When BFe<sub>6</sub>Ge<sub>2</sub> (P-62m, hexagonal) is calculated with r2SCAN, the volume-specific absorption cross-section σ<sub>abs</sub>/V of a small sphere in H₂O (400–700 nm) is 15 μm²/μm³ and the volume-specific absorption cross-section σ<sub>abs</sub>/V of a small sphere in H₂O (700–1350 nm) is 3.9 μm²/μm³.

When Co<sub>2</sub>IrNi<sub>5</sub> (Immm, orthorhombic) is calculated with r2SCAN, the volume-specific absorption cross-section σ<sub>abs</sub>/V of a small sphere in H₂O (400–700 nm) is 11 μm²/μm³ and the volume-specific absorption cross-section σ<sub>abs</sub>/V of a small sphere in H₂O (700–1350 nm) is 3.1 μm²/μm³.

When AgNiTe<sub>2</sub> (R-3m, rhombohedral) is calculated with r2SCAN, the volume-specific absorption cross-section σ<sub>abs</sub>/V of a small sphere in H₂O (400–700 nm) is 24 μm²/μm³ and the volume-specific absorption cross-section σ<sub>abs</sub>/V of a small sphere in H₂O (700–1350 nm) is 5.7 μm²/μm³.

We ran r2SCAN on AmO<sub>4</sub>Yb (R-3m, rhombohedral) and found that its volume-specific absorption cross-section σ<sub>abs</sub>/V of a small sphere in H₂O (400–700 nm) is 13 μm²/μm³ and its volume-specific absorption cross-section σ<sub>abs</sub>/V of a small sphere in H₂O (700–1350 nm) is 10 μm²/μm³.

When HfSiZn<sub>2</sub> (P4/mmm, tetragonal) is calculated with r2SCAN, the volume-specific absorption cross-section σ<sub>abs</sub>/V of a small sphere in H₂O (400–700 nm) is 11 μm²/μm³ and the volume-specific absorption cross-section σ<sub>abs</sub>/V of a small sphere in H₂O (700–1350 nm) is 7.3 μm²/μm³.

We ran r2SCAN on CGaY<sub>3</sub> (Pm-3m, cubic) and found that its volume-specific absorption cross-section σ<sub>abs</sub>/V of a small sphere in H₂O (400–700 nm) is 12 μm²/μm³ and its volume-specific absorption cross-section σ<sub>abs</sub>/V of a small sphere in H₂O (700–1350 nm) is 4.1 μm²/μm³.

We ran r2SCAN on Ce (Cmcm) and found that its volume-specific absorption cross-section σ<sub>abs</sub>/V of a small sphere in H₂O (400–700 nm) is 8.9 μm²/μm³ and its volume-specific absorption cross-section σ<sub>abs</sub>/V of a small sphere in H₂O (700–1350 nm) is 2.7 μm²/μm³.

When Ga<sub>7</sub>Pd<sub>5</sub>Y (Imm2, orthorhombic) is calculated with r2SCAN, the volume-specific absorption cross-section σ<sub>abs</sub>/V of a small sphere in H₂O (400–700 nm) is 17 μm²/μm³ and the volume-specific absorption cross-section σ<sub>abs</sub>/V of a small sphere in H₂O (700–1350 nm) is 4.6 μm²/μm³.

We ran r²SCAN+rVV10 on GeTeTi (P4/nmm, tetragonal) and found that its volume-specific absorption cross-section σ<sub>abs</sub>/V of a small sphere in H₂O (400–700 nm) is 10 μm²/μm³ and its volume-specific absorption cross-section σ<sub>abs</sub>/V of a small sphere in H₂O (700–1350 nm) is 5.2 μm²/μm³.

When In<sub>3</sub>Sr (Pmmn, orthorhombic) is calculated with r2SCAN, the volume-specific absorption cross-section σ<sub>abs</sub>/V of a small sphere in H₂O (400–700 nm) is 12 μm²/μm³ and the volume-specific absorption cross-section σ<sub>abs</sub>/V of a small sphere in H₂O (700–1350 nm) is 3.3 μm²/μm³.

When In<sub>2</sub>Pd<sub>9</sub>Sb (P4/mmm, tetragonal) is calculated with r2SCAN, the volume-specific absorption cross-section σ<sub>abs</sub>/V of a small sphere in H₂O (400–700 nm) is 14 μm²/μm³ and the volume-specific absorption cross-section σ<sub>abs</sub>/V of a small sphere in H₂O (700–1350 nm) is 3.2 μm²/μm³.

We ran r2SCAN on Hf3Si (Pm-3m) and found that its volume-specific absorption cross-section σ<sub>abs</sub>/V of a small sphere in H₂O (400–700 nm) is 15 μm²/μm³ and its volume-specific absorption cross-section σ<sub>abs</sub>/V of a small sphere in H₂O (700–1350 nm) is 4.2 μm²/μm³.

When Cu<sub>4</sub>Ge<sub>4</sub>Hf<sub>2</sub>Sc (Immm, orthorhombic) is calculated with r2SCAN, the volume-specific absorption cross-section σ<sub>abs</sub>/V of a small sphere in H₂O (400–700 nm) is 11 μm²/μm³ and the volume-specific absorption cross-section σ<sub>abs</sub>/V of a small sphere in H₂O (700–1350 nm) is 5.4 μm²/μm³.

We ran r2SCAN on Ag<sub>2</sub>BaLa (P2<sub>1</sub>/m, monoclinic) and found that its volume-specific absorption cross-section σ<sub>abs</sub>/V of a small sphere in H₂O (400–700 nm) is 30 μm²/μm³ and its volume-specific absorption cross-section σ<sub>abs</sub>/V of a small sphere in H₂O (700–1350 nm) is 6.8 μm²/μm³.

We ran r2SCAN on GaInPdSr (R3m, rhombohedral) and found that its volume-specific absorption cross-section σ<sub>abs</sub>/V of a small sphere in H₂O (400–700 nm) is 32 μm²/μm³ and its volume-specific absorption cross-section σ<sub>abs</sub>/V of a small sphere in H₂O (700–1350 nm) is 7.2 μm²/μm³.

We ran r2SCAN on Zr4PdGa (I422) and found that its volume-specific absorption cross-section σ<sub>abs</sub>/V of a small sphere in H₂O (400–700 nm) is 17 μm²/μm³ and its volume-specific absorption cross-section σ<sub>abs</sub>/V of a small sphere in H₂O (700–1350 nm) is 4.2 μm²/μm³.